First-principles data

compound & symmetry & functional & atomic volume [A^3/atom] \\
\hline
SrCu5Ga7 & Imm2 & r²SCAN & 15.3 \\